First-principles data

CaAgF5 (calcium silver fluoride) in P-1, #2 was studied in DFT (r2SCAN), where its density equals 3.56 g/cm³.
Pb7Se3Te4 in R-3m (R-3m order with 43% unlike pairs) was studied in hybrid DFT (HSE06) (remark: doubtful: it includes the strain energy of another functional's geometry), where its energy relative to the R3m order equals 0.149 meV/atom.
Within r2SCAN+rVV10, C12H12N2O5 in P-1, #2 is found to have an electrons per atom (filled shells, N 2p) of 2.2 and a band centre from the valence band top (filled shells, N 2p) of -7.30 eV.
Within r2SCAN+U, AlTiO3 (aluminum titanium oxide) in P1, #1 is found to have an elastic constant (C45) of 1.5 GPa, an elastic constant (C46) of -31.1 GPa and an elastic constant (C56) of 1.7 GPa.
a cubic cobalt aluminate (100)/tetragonal CZTSe(100) junction was studied in r2SCAN+rVV10, where its shortest distance across equals 1.96 Å.
AgGeTeS in Cm was studied in r2SCAN+rVV10, where its states at Fermi level with spin-orbit coupling equals 0.18 per eV per atom.
Within HSE06+BSE, zircon LuVO4 ((001)-plane biaxial strain: -3%) (remark: doubtful) is found to have a binding energy of the lowest direct exciton of 0.925 eV and a refractive index at 589 nm with excitons of 2.208.
Within DFT (r2SCAN), MgFe4P12 (magnesium iron phosphide) in Im-3, #204 is found to have a colour CIELAB (L*) of 72, a colour CIELAB (a*) of 0.00, a colour CIELAB (b*) of -4 and a colour CIELAB (C*) of 4.